Simulation summary

Formula & Space group & Case & Functional & Result \\
\hline
orthorhombic InAlPSb & P222$_{1}$ & - & MACE-MPA-0 (machine-learned potential) & minimum optical phonon frequency ω$_{min}$ at the Γ point (imaginary modes negative) 49.74 cm⁻¹ \\
monoclinic K$_{2}$Li$_{2}$ThS$_{4}$ & C2/m & - & GGA-PBEsol & minimum optical phonon frequency ω$_{min}$ at the Γ point (imaginary modes negative) 70.65 cm⁻¹; orientationally averaged electronic relative permittivity ε$_{r}$,∞ 4.482; polarization-averaged long-wavelength refractive index 2.117 \\
rock-salt InP & Fm-3m & +1% biaxial strain in the (110) plane, other dimensions held & HSE & minimum optical phonon frequency ω$_{min}$ at the Γ point (imaginary modes negative) 128.3 cm⁻¹ \\
tetragonal Mo$_{2}$CuAl & P4/mmm & lattice parameters set to Ti$_{2}$CuAl values & HSE03 & minimum optical phonon frequency ω$_{min}$ at the Γ point (imaginary modes negative) 121.8 cm⁻¹ \\
orthorhombic CuGaSTe & I2$_{1}$2$_{1}$2$_{1}$ & - & GGA-PBEsol & minimum optical phonon frequency ω$_{min}$ at the Γ point (imaginary modes negative) 56.45 cm⁻¹ \\
monoclinic Mg$_{3}$Te$_{2}$S & Cc & at a pressure of 1.5 GPa & r²SCAN & minimum optical phonon frequency ω$_{min}$ at the Γ point (imaginary modes negative) 44.26 cm⁻¹; orientationally averaged electronic relative permittivity ε$_{r}$,∞ 4.722; polarization-averaged long-wavelength refractive index 2.173 \\
KPt2As2 & I4/mmm & on the lattice of KCo2As2 & PET-OMat-S (machine-learned potential) & minimum optical phonon frequency ω$_{min}$ at the Γ point (imaginary modes negative) 27.75 cm⁻¹ \\
rhombohedral LaBiO$_{3}$ & R$\bar{3}$ & - & r²SCAN & minimum optical phonon frequency ω$_{min}$ at the Γ point (imaginary modes negative) 92.29 cm⁻¹; isotropic average of the lattice thermal conductivity tensor at room temperature 2.114 W/(m K); lattice thermal conductivity perpendicular to the c axis at room temperature 2.201 W/(m K); c-axis phonon thermal conductivity κ$_{ph}$ at room temperature 1.940 W/(m K); average κ$_{L}$ at room temperature (isotopically pure) 2.114 W/(m K) \\
tetragonal PbCl$_{4}$ & I$\bar{4}$2m & at a pressure of 6 GPa & rVV10 & minimum optical phonon frequency ω$_{min}$ at the Γ point (imaginary modes negative) 51.60 cm⁻¹ \\
MoPt2-type VPt2 & Immm & -2.25% biaxial strain in the (010) plane & r²SCAN & minimum optical phonon frequency ω$_{min}$ at the Γ point (imaginary modes negative) 107.5 cm⁻¹ \\
RbNa2SbO4 & I-42m & +3% biaxial strain in the (001) plane & GGA-PBEsol & minimum optical phonon frequency ω$_{min}$ at the Γ point (imaginary modes negative) 91.93 cm⁻¹; orientationally averaged electronic relative permittivity ε$_{r}$,∞ 2.908; polarization-averaged long-wavelength refractive index 1.705; refractive index difference n$_{e}$ − n$_{o}$ 0.019 \\
monoclinic Ac$_{2}$Lu$_{2}$Te$_{5}$S & Cm & -0.8% (010) biaxial strain & PET-MAD-S 1.6 (machine-learned potential) & minimum optical phonon frequency ω$_{min}$ at the Γ point (imaginary modes negative) 39.91 cm⁻¹ \\